DFT results

## MnO in Cmc21, No. 36
PBEsol+U results
remark: doubtful: it relaxed to a cell whose proportions differ from the given one's by over 8%
volume of the conventional unit cell (8 atoms): 106.3 Å³

## TiCoCu in Cmcm
PBEsol results
unit-cell volume: 146.1 Å³
number of atoms in the cell: 12

## Sr2ZrTiO6 in Amm2, No. 38
rigid-ion Morse (force field) results
remark: doubtful
unit cell volume (20 atoms): 264.2 Å³

## NaAlPo2 in I4/mcm
PET-MAD-S 1.6+D3(BJ) (machine-learned potential) results
unit-cell volume (16 atoms): 496.1 Å³